Calculated properties

According to r2SCAN+rVV10, SrTe$_{2}$Tl$_{2}$ (space group R$\bar{3}$m) has an electric field gradient V$_{zz}$ at Tl of -1.20 ×10²¹ V/m², a η of the EFG at Tl of 0.00, an electric field gradient V$_{zz}$ at Sr of 0.32 ×10²¹ V/m², a η of the EFG at Sr of 0.00, a magnitude of C$_{Q}$(Sr) of 2.40 MHz and a highest pure quadrupole resonance frequency of strontium of 0.399 MHz.

According to r2SCAN, CoIr$_{6}$Ru (space group P4/mmm) has a magnitude of C$_{Q}$(Ru) of 4.08 MHz and a highest pure quadrupole resonance frequency of ruthenium of 1.09 MHz.

According to r2SCAN+rVV10, FrAlSe2 (space group C2/c) has a mean atoms-in-molecules (AIM) basin volume for Fr of 44.2 Å³, a mean atoms-in-molecules (AIM) basin volume for Al of 6.0 Å³ and a mean atoms-in-molecules (AIM) basin volume for Se of 43.7 Å³.

According to r2SCAN, B$_{2}$Fe$_{7}$Zr$_{3}$ (space group R$\bar{3}$m) (remark: metallic, and in good metals electrons carry most of the heat) has a ratio of bulk to shear moduli (K/G) of 1.81, a longitudinal speed of sound of 6.07 km s⁻¹, a sound velocity v$_{T}$ (shear mode) of 3.43 km s⁻¹, a mean sound speed of 3.81 km s⁻¹, a θ$_{D}$ of 483 K and a minimum lattice thermal conductivity κ$_{min}$ of 1.3 W/(m K).